Computed values

compound & symmetry & system & method & γ$_{el}$ [mJ/(mol K²)] \\
\hline
Ag$_{2}$Li$_{2}$RhO$_{4}$ (silver lithium rhodium oxide) & C2/m, No. 12 & - & PBEsol+DMFT & 16.992 \\
Ta$_{2}$Mn$_{3}$Al intermetallic & Cmmm, No. 65 & - & PBEsol+DMFT & 42.246 \\
NbNi$_{7}$ intermetallic & P-6m2, No. 187 & - & PBEsol+DMFT & 26.008 \\
GdRh$_{3}$C (gadolinium rhodium carbide) & Pm-3m, No. 221 & - & PBEsol+DMFT & 1.505 \\
PtPdRb$_{2}$O$_{4}$ & Amm2 & -2.4% biaxial strain in the (100) plane & PBEsol+DMFT & 29.312 \\
Y2NiZn & Fm-3m & - & PBEsol+DMFT & 5.956 \\
Rh$_{2}$NiGe (rhodium nickel germanide) & Fm-3m, No. 225 & (110) slab, d$_{slab}$ = 8.3 Å & PBEsol+DMFT & 28.984 \\
TiSn$_{3}$S$_{4}$Te$_{4}$ & C2, No. 5 & - & PBEsol+DMFT & 9.28 \\
CoNi$_{5}$ intermetallic & Cmmm, No. 65 & - & PBEsol+DMFT & 141.42 \\
V$_{2}$Se$_{3}$Te & P-6m2, No. 187 & - & PBEsol+DMFT & 39.030 \\
Ti2GaN & P63/mmc & - & PBEsol+DMFT & 4.912 \\
Ni2SnSb & Amm2 & - & PBEsol+DMFT & 5.148 \\